vdW-DF2 predicts that Cs2InH5 [P4/mmm] has a unit cell volume (Z = 1) of 189.0 Å³.
r²SCAN gives ScFe2Rh4Hg2H [I4/mmm] a unit cell volume of 292.4 Å³ and a number of formula units Z of 2.
r2SCAN+rVV10 gives antiperovskite Ba3SnO [Pm-3m] a unit cell volume of 160.7 Å³ and a number of formula units Z of 1.
OFR2 gives MoIrCo6 [P4/mmm] a unit cell volume (8 atoms) of 89.79 Å³ and a volume per atom of 11.22 Å³.
EAM (force field) gives Co2AgCu2Al5 [Cm] (remark: doubtful: it relaxed to a cell whose proportions differ from the given one's by over 8%) a unit cell volume of 312.9 Å³ and a number of atoms in the cell of 20.
r²SCAN gives Ni2Se3 [P21/m] a unit cell volume of 175.4 Å³, a number of atoms in the cell of 10 and a volume per atom of 17.54 Å³.
r²SCAN predicts that O3-NaRhO2 has a unit cell volume (hexagonal axes, Z = 3) of 128.6 Å³.
WC gives Hg2Cd2S3Se [Pmm2] a unit cell volume of 207.7 Å³, a number of atoms in the cell of 8 and a volume per atom of 25.97 Å³.
GGA-PBEsol predicts that Pd3Al2Sn3 [R-3m] has a unit cell volume (hexagonal axes, 24 atoms) of 436.3 Å³ and a volume per atom of 18.18 Å³.
HSE predicts that Zn2HgSSe2 [Cmc21] has a unit cell volume (Z = 4) of 574.9 Å³.
HSEsol gives TiNbMoCu [F-43m] a unit cell volume of 241.3 Å³, a number of atoms in the cell of 16 and a volume per atom of 15.08 Å³.
GGA-PBEsol gives Ga5AlN5As [Cm] a unit cell volume of 311.7 Å³ and a number of formula units Z of 2.
r²SCAN predicts that CeAgSi2 [Cmcm] has a unit cell volume of 315.5 Å³ and a number of formula units Z of 4.
r2SCAN+D3(BJ) predicts that ZnBiI [Cmcm] has a unit cell volume (12 atoms) of 429.7 Å³ and a volume per atom of 35.80 Å³.
PET-MAD-S 1.6 (machine-learned potential) predicts that RbNa2Bi [Pmmn] (remark: doubtful: it relaxed to a cell whose proportions differ from the given one's by over 8%) has a unit cell volume (Z = 2) of 300.4 Å³.
GGA-PBE predicts that InAlTe3 [P63/mmc] has a unit cell volume (Z = 2) of 323.4 Å³ and a volume per atom of 32.34 Å³.